DFT results

Formula; Space group; Case; Functional; Result; measured
GePbSTe; R3m, No. 160; -; r²SCAN+rVV10; net moment 0.00 μB per atom; -
FeNi3Pt2; Fmmm, No. 69; -; r²SCAN; site moments (Fe) 3.24 μB; -
Ca3Co2O5; P2/m, No. 10; -; r²SCAN+U; "largest atomic moment 2.44 μB; magnetisation 0.00 T; lead of parallel spins over the best other order -37 meV per magnetic atom"; -
Co5Ru; Cmmm, No. 65; -; r²SCAN; net moment 1.73 μB per atom; -
Ba3PoSe2; P-3m1, No. 164; -; r²SCAN+rVV10; "field gradient Vzz (Po) 9.05 ×10²¹ V/m²; field gradient's asymmetry (Po) 0.00; field gradient Vzz (Se) -1.04 ×10²¹ V/m²; field gradient's asymmetry (Se) 0.00"; -
wurtzite cadmium selenide; P63mc, No. 186; -1.5% biaxial strain parallel to (0001), zero out-of-plane strain; PBEsol; "energy relative to the unstrained cell 5.271 meV/atom; mean in-plane stress, positive in tension -1.903 GPa"; -
film of tetragonal Cu2CdSiTe4(001) on cubic BaSnO3(100); -; -; r²SCAN+rVV10 with HSE06 band edges; "valence offset (film less substrate) 1.69 eV; conduction offset (film less substrate) 0.241 eV"; -
BaSrAs4; Pm; -; r²SCAN+rVV10; "vibrational free energy (50 K) 23 meV/atom; vibrational free energy (100 K) 17 meV/atom; vibrational free energy (200 K) -8 meV/atom; vibrational free energy (298 K) -44 meV/atom; vibrational free energy (600 K) -200 meV/atom; vibrational free energy (1000 K) -466 meV/atom"; -
Br6HfRbTl; P-31c, No. 163; -; r²SCAN+rVV10; "mean Bader charge (Rb) 0.86 e; mean Bader charge (Tl) 0.72 e; mean Bader charge (Hf) 2.33 e; mean Bader charge (Br) -0.65 e"; -
CrMgN2; P63/mmc, No. 194; -; r²SCAN; distance to the next valence band of its spin 0.05 eV; -
pyrochlore calcium pyroniobate; -; -; HSE06; "theoretical least direct gap 2.93 eV; theoretical band gap with spin-orbit coupling 2.92 eV"; Ca2Nb2O7 (phase not stated): band gap = 4.3 eV (powder)
O6OsRa2Y; Fm-3m, No. 225; -; r²SCAN; volume 15.1 Å³ per atom; -
GaAl2BN4; I-4; (100) surface, 4.2 Å film; mTASK; theoretical band gap 2.50 eV; -
PbS3Zr; Pnma, No. 62; -; r²SCAN; "electron Frohlich coupling 2.43; electron polaron binding 69 meV; hole Frohlich coupling 2.15; hole polaron binding 63 meV; mean longitudinal polar phonon 29 meV"; -
Mn3O8Zn2; C2/m, No. 12; -; r²SCAN+U and HSE06; "electronic permittivity 5.65; ionic permittivity 8.36; refractive index 2.38; birefringence 0.432; reflectance below the gap 0.166; electronic polarisability 19.3 Å³ per formula unit"; -
CdPbTe2; P4/mmm; -; PBEsol; "density of states within about 0.2 eV of the Fermi level 0.259 states/eV per atom; mean Fermi velocity 5.052 10⁵ m/s; shear modulus (Hill average) 22.90 GPa; Young's modulus (Hill average) 59.39 GPa; elastic constant C11 79.86 GPa; elastic constant C12 49.76 GPa"; -